DFT results

AuSb2 contact to AlN(0001); r²SCAN; interfacial energy: 2.05 J m-2